DFT results

Formula; Symmetry; Functional; Remark; Result
AlB3As4; R3m; SCAN+rVV10; -; conventional cell volume (hexagonal axes, 24 atoms) 376.8 Å³
LiIrPb2O6; R3; MACE-MPA-0 (machine-learned potential); doubtful: it relaxed to a cell whose proportions differ from the given one's by over 8%; conventional cell volume (hexagonal axes, Z = 3) 431.9 Å³